formula	space group	system	theory	remark	result
Rh2InSn	I4/mmm	-	WC	-	elastic stiffness c13 146.5 GPa; elastic stiffness c33 196.7 GPa; elastic stiffness c44 53.11 GPa; Poisson's ratio ν_H in the Hill approximation 0.378; longitudinal sound velocity v_l (polycrystalline) 4.489 km s⁻¹; polycrystalline shear wave velocity 1.991 km s⁻¹
monoclinic CoV2O6	P21/c	-	r2SCAN+U	-	stiffness matrix element C46 -2.5 GPa
trigonal HgTeF6	P-31c	-	r2SCAN shifted to the HSE06 gap	-	refractive index extrapolated to infinite wavelength 1.80; high-frequency relative permittivity 3.24; index of refraction at 589 nm 1.90; double refraction at long wavelengths 0.061; optical anisotropy Δn (589 nm) 0.070; reciprocal dispersive power 9.5
tetragonal K2PdBr4	P4/mmm	-	r2SCAN+rVV10	-	splitting of the top two valence bands 0.00 eV
Cs3TlMg2Br8	P-3m1	-	r2SCAN+rVV10	-	average electron effective mass 1.80 m_0
orthorhombic ordered Sn0.5Ge0.5O2	Pmmm	-	HISS	-	lowest q = 0 optical phonon frequency ν_opt (minus sign if imaginary) 94.76 1/cm
InP/In0.625Ga0.375As0.6875P0.3125 heterostructure, (001) orientation, at the in-plane lattice constant of InP	-	-	HSE06 with spin–orbit coupling	-	barrier height for electrons going from InP to In0.625Ga0.375As0.6875P0.3125 -0.232 eV; barrier height for holes going from InP to In0.625Ga0.375As0.6875P0.3125 -0.343 eV; theoretical bandgap of InP 1.384 eV; theoretical bandgap of In0.625Ga0.375As0.6875P0.3125 0.810 eV
tetragonal Ir2CrGa	P4/mmm	-	r²SCAN	-	ρλ along the worst axis 16.2 ×10⁻¹⁶ Ω m²
monoclinic C18H10N2O2S2	Cc	-	r2SCAN+rVV10	-	average electron effective mass 9.10 m_0
cubic MgPdTe	F-43m	temperature: 300	Boltzmann equation in the hybrid HSE06	-	mode-averaged relative phonon linewidth ⟨Γ/ω⟩ (HSE06 + BTE, 300 K) 2.29 %; coherence (tunnelling) conductivity normalised to total κ_L at 300 K (HSE06 + BTE) 2.07 %
orthorhombic InGaS3	Cmc21	-	r2SCAN+rVV10	-	stiffness matrix element C44 3.7 GPa; stiffness matrix element C55 32.6 GPa; stiffness matrix element C66 15.9 GPa
tetragonal Cr2Mn4GeSiC2	I-42m	-	r²SCAN	-	shear modulus of elasticity 53 GPa; E 141 GPa
hexagonal Y3RuTl3Ge2	P-62m	-	r2SCAN+SOC	-	enthalpy of formation -0.52 eV atom⁻¹
rhombohedral InAl4N2P3	R3m	-	r²SCAN	-	lowest q = 0 optical phonon frequency ν_opt (minus sign if imaginary) 60.79 1/cm
pseudolyonsite (Cu3V2O8)	-	(111) facet, terminated by O (out of 3 O) over Cu, O, 2 O (out of 3 O) and V	r²SCAN	-	change in distance of the outermost O atoms from the slab midplane on relaxation -0.25 Å
orthorhombic C5H9NO3S	P212121	-	r2SCAN+rVV10	-	energy above the hull (EAH) 135 meV atom⁻¹; cohesion energy 4.46 eV atom⁻¹; theoretical density 1.60 g/cc
(1110) tetragonal ordered BeTe0.6Se0.4 surface	I-4m2	terminated by Be5Te3Se2 over Be5Te3Se2	r²SCAN	-	E_surf 0.43 J/m2
monoclinic AgIn5Ga	C2/c	-	r²SCAN	-	distance between the nearest silver and indium atoms 2.85 Å; distance between the nearest indium and gallium atoms 2.85 Å
LaMgAu2Al2	P-3m1	-	r²SCAN	-	ħω_p (intraband, unscreened) 4.76 eV; lowest bare plasma energy over all polarisations 3.26 eV; energy of the lowest plasmon mode 12.73 eV; −Re(ε)/Im(ε) at a wavelength of 633 nm 0.07; solar absorptivity of the opaque material 41 %; luminous transmittance T_lum for a 10 nm thin film 29 %
orthorhombic ordered In0.5Ga0.5N	Pmc21	-	r²SCAN	signs depend on the cell's orientation	d15 5.8 pC/N; d24 5.3 pC/N; d31 2.1 pC/N; d32 2.9 pC/N; d33 -4.9 pC/N
N-for-Si substitution at the Al/Si interface, Al(001) on Si(001)	-	areal density 1.69 × 10¹⁴ cm⁻²	r²SCAN	another sort of site lies lower; the contact is strongly strained; a lone dopant may differ; an idealized interface; this method failed its lab check	substitutional impurity energy in the bulk of the silicon, referenced to the principal interfacial site 2.40 eV; energy of the interstitial configuration in the interior of silicon, measured from the primary interface site 2.23 eV; energy at the substitutional site in the sixth Si atomic layer relative to the main interface site 2.30 eV; substitutional impurity energy in the third atomic plane of silicon, referenced to the principal interface site 1.68 eV; energy on the substitutional site in the first atomic layer of Si relative to the main interface site 0.00 eV; energy of the interstitial configuration at the interface, measured from the primary interface site -0.27 eV
(111) cubic Nb4Ga2C surface	F-43m	-	r²SCAN	-	E_surf 2.17 J/m2
tetragonal Rb2CaH4 (001) with a monoclinic B4C (010) overlayer	-	-	r2SCAN+rVV10	-	work of separation 0.850 J/m2; minimum interfacial distance 1.25 Å; interfacial dipole energy 3.24 eV
triclinic Li2CrV(P2O7)2	P1	-	HSE	-	largest absolute integrated magnetization in any Cr atomic sphere 2.45 μ_B; largest absolute integrated magnetization in any V atomic sphere 1.55 μ_B
tetragonal PrCo2B2	I4/mmm	-	PBEsol+DMFT at 600 K with a fixed double counting, paramagnetic	4f levels left out; 4f moments left out	charge gap of the paramagnetic DMFT solution 0.0 eV; DMFT mass renormalization 1.15; DMFT electronic specific heat coefficient per formula unit 5.7 mJ/(mol K²); maximum instantaneous local moment along a single axis (DMFT) 1.41 μ_B; largest persistent on-site moment along one axis in the paramagnetic DMFT solution 0.01 μ_B
cubic Pb15AsSe16	Im-3m	spin-paired calculation	r2SCAN+rVV10	-	theoretical density 8.10 g/cc; cohesion energy 3.49 eV atom⁻¹; density of states at the Fermi energy 0.231 per eV per atom
protoamphibole Mg7Si8O22F2	-	-	r²SCAN	-	splitting of the top two valence bands 0.00 eV
hexagonal La3BeTiS7	P63	-	HSE	-	theoretical bandgap energy 1.63 eV
Ca2TiIr3Ge4	P-4m2	-	r²SCAN	-	lightness (L*) 79; a* coordinate in CIELAB color space 5; CIE b* 4; CIELAB chroma 7
tetragonal RhPdZnAl	P4mm	+3% strain along [110], no Poisson relaxation	PET-MAD-S 1.6 (machine-learned potential)	-	lowest q = 0 optical phonon frequency ν_opt (minus sign if imaginary) 103.9 1/cm
tetragonal Sc3VO	P4/mmm	-	r²SCAN	-	average interband ε_2 from 800 to 2500 nm 21.2; average 700–1350 nm optical absorption per particle volume for a small spherical nanoparticle in water 5.8 μm² per μm³; average 400–700 nm optical absorption per particle volume for a small spherical nanoparticle in water 17.1 μm² per μm³
amorphous titanium-oxygen (33.3 at.% Ti and 66.7 at.% O)	-	chromium replacing titanium, site-to-site average	HSE	this method missed its lab check; a learned potential made the glass	vertical (Franck–Condon) +1 → +2 transition level above the VBM 0.06 eV; vertical CTL (+1 → +2) depth from the CBM 4.18 eV; vertical (Franck–Condon) +1 → 0 transition level above the VBM 3.03 eV; vertical CTL (+1 → 0) depth from the CBM 1.22 eV